First-principles data

YRhGa (Pnma) by r2SCAN, for the best-conducting or the mean polarisation → first plasmon energy Ep (best-conducting or mean polarisation) 14.18 eV
tetragonal SrPdSi3 (I4mm) by r²SCAN → mass density 4.97 g/cm^3, E_compound − E_competing phases 8 meV/atom, cohesion energy 4.51 eV per atom, DOS at the Fermi level 0.31 per eV per atom
cubic PaIn3 (Pm-3m) by r²SCAN → mass density 9.54 g/cm^3, cohesion energy 3.65 eV per atom, DOS at the Fermi level 1.211 per eV per atom
rhombohedral ScGaF6 (R-3) by HSE06 → calculated Eg 9.2 eV
tetragonal Ti4CrGa3 (I4/mcm), double counting: fixed, kelvin: 600 by PBEsol+DMFT at 600 K with a fixed double counting → magnetic-ion character at the poorer band edge in DMFT, set to 0 if gapless or if a wide band determines the gap 0.0 %
orthorhombic potassium borofluoride (Cmcm) by r²SCAN → optical permittivity ε_opt 1.72
KZnAs (P63/mmc) by PBE → calculated Eg 0.3 eV
galena (lead monosulfide) (Fm-3m) by r2SCANh → calculated smallest direct gap 1.02 eV, mass density 7.47 g/cm^3; vs expt.: smallest direct gap 0.41 eV (rocksalt, 300 K, direct), density 7.6 g/cm³ (rock salt, 300 K)
LuAsO4 (I41/amd), neutral Lu vacancy, 48-atom cell, from the pure elements by r2SCAN+rVV10 (remark: doubtful: it includes the strain energy of another functional's geometry) → ΔEf 17.6 eV
paraelectric lithium metaniobate, at a pressure of 4.5 GPa by PBEsol (remark: doubtful) → mh* (harmonic average over directions) 1.694 m₀
tetragonal Zr2NiSi2 (I4/mmm) by r²SCAN → average volume per atom 17 Å3/atom
TaNbS2Cl2 (Pm) by vdW-DF-cx → net magnetization 0.0 μB/atom